Crystal & Symmetry & Theory & Remark & Result \\
\hline
Sn2GeSi9 & P3m1 & WC & doubtful: it includes the strain energy of another functional's geometry & E$_{f}$ 0.1 eV/atom \\
triclinic C$_{11}$H$_{9}$CuIN$_{3}$O & No. 2 & r²SCAN+SOC & The undoped crystal's own electrons and holes change the coefficient by 10 μV/K or more up to 10¹⁹ per cm³ at 900 K, and the second set's often at heavier doping and lower temperature too. Those values, of which some even have their sign reversed, hang on the gap, and on giving electrons and holes the same relaxation time. r2SCAN usually makes a gap too narrow. HSE06 gives these bands a gap of 2.62 eV; The holes are so heavy that they may hop rather than move in bands, which the calculation assumes & Seebeck coefficient along the most conductive principal axis at 900 K without doping -796 μV K⁻¹; thermoelectric power of the undoped crystal along its second-best conducting axis at 900 K -779 μV K⁻¹; intrinsic Seebeck coefficient along the least conductive principal axis at 900 K -675 μV K⁻¹ \\
F-43m TiPtSn(110) on P-43m Cu3VS4(110) & - & r²SCAN+rVV10 & - & work of separation 1.63 J/m²; shortest interatomic distance across the interface 2.29 Å; interfacial dipole energy -1.14 eV \\
chalcopyrite-type CuN$_{2}$P & - & Boltzmann equation in r²SCAN & - & r2SCAN BTE coherent share of κ$_{lat}$ at 300 K 2.14 %; lattice thermal conductivity anisotropy ratio κ$_{max}$/κ$_{min}$ at 300 K (BTE, r2SCAN) 1.22; κ$_{lat}$ along the lowest-conductivity axis (T = 300 K, BTE, r²SCAN) 14.03 W/(m·K); r2SCAN BTE mode-averaged phonon linewidth normalized by frequency at 300 K 2.36 %; average lattice thermal conductivity at 300 K (r2SCAN) 15.06 W/(m·K) \\